Sc₃Ir₂CuAl₃ (#189) / DFT-r2SCAN / cell volume 150.7 Å³ / number of formula units Z 1
In₂SbTe (#123) / PET-OMAD-S (machine-learned potential) / cell volume 112.4 Å³ / number of formula units Z 1 / volume per atom 28.11 Å³
Ac₂IrN₃ (#71) / r²SCAN+rVV10 / cell volume 201.2 Å³ / number of formula units Z 2 / volume per atom 16.77 Å³
ruthenium monosilicide (#225) / DFT-PBEsol / cell volume 113.6 Å³ / number of atoms in the cell 8 / volume per atom 14.20 Å³
LiSbTi₂S₆ (#146) / DFT-PBE / cell volume (hexagonal axes) 609.2 Å³ / number of atoms in the cell 30
CuAu-type InGaP₂ / PET-OMat-S (machine-learned potential) / cell volume 94.24 Å³ / number of formula units Z 1
TlBiCl₆ (#12) / vdW-DF3-opt2 / cell volume (16 atoms) 452.3 Å³
MgCd₂ZnS₄ (#111) / HSEsol / cell volume 180.9 Å³ / number of formula units Z 1
Hf2RuPdAs2 (I-42d) / DFT-r2SCAN / cell volume (24 atoms) 447.1 Å³ / volume per atom 18.63 Å³
Ti₂MoAl (#123) / DFT-r2SCAN / cell volume (Z = 1) 64.28 Å³
WZ indium(III) phosphide / DFT-PBEsol / cell volume 101.5 Å³ / number of formula units Z 2
BaRhAg₂ (#160) / DFT (LDA) / cell volume (hexagonal axes) 288.3 Å³ / number of formula units Z 3
TaWCr2P4 (Amm2) / DFT-PBEsol / cell volume 215.8 Å³ / number of formula units Z 2
SrLu₃AlSiO₉ (#14) / DFT-r2SCAN / cell volume 804.6 Å³ / number of formula units Z 4
HfZrCN (#99) / optB88-vdW / cell volume 99.54 Å³ / number of formula units Z 2
Ni₂RuAl₄ (#160) / DFT-HSE06 / cell volume (hexagonal axes) 283.3 Å³ / number of formula units Z 3
Hg₂UF₆ (#162) / r²SCAN+rVV10 / cell volume (Z = 1) 154.1 Å³ / volume per atom 17.12 Å³
ordered NiGe₀.₅Si₀.₅ (#26) / DFT-PBEsol / cell volume 99.82 Å³ / number of atoms in the cell 8
Al₂Si₂S₃O₃ (#1) / DFT-HSE06 / cell volume 143.5 Å³ / number of atoms in the cell 10
SmFeC₂ (#38) / DFT-r2SCAN / cell volume 104.8 Å³ / number of formula units Z 2
Pa2Zn (I4/mcm) / DFT-PBE / cell volume 273.0 Å³ / number of formula units Z 4
Ni₃PdZn₄As₄ (#215) / HSEsol / cell volume (Z = 1) 179.9 Å³
dinickel silicide (#189) / MACE-MPA-0 (machine-learned potential) / cell volume (Z = 3) 99.08 Å³
CdI2-type vanadium(II) iodide / r²SCAN+rVV10 / cell volume 95.79 Å³ / number of formula units Z 1 / volume per atom 31.93 Å³
lanthanum copper oxyselenide (#129) / DFT-PBEsol / cell volume 139.4 Å³ / number of formula units Z 2
ScMnAsO (#129) / DFT-HSE06 / cell volume 129.9 Å³ / number of atoms in the cell 8
Sr6Ge (P-62m) / DFT-r2SCAN / cell volume 329.1 Å³ / number of formula units Z 1
BaGdO₂ (#166) / DFT-r2SCAN / cell volume (hexagonal axes, 12 atoms) 208.1 Å³
CsCl-type YCu / PET-OMat-S (machine-learned potential) / cell volume 41.82 Å³ / number of formula units Z 1 / volume per atom 20.91 Å³
Zr₂In₂C (#166) / DFT-r2SCAN / cell volume (hexagonal axes, 15 atoms) 302.6 Å³
ordered Mo₀.₂₅W₀.₇₅S₂ (#187) / r²SCAN+rVV10 / cell volume 237.6 Å³ / number of atoms in the cell 12 / volume per atom 19.80 Å³
Zr₅Nb₂N₇ (#12) / DFT-r2SCAN / cell volume (Z = 2) 328.0 Å³ / volume per atom 11.71 Å³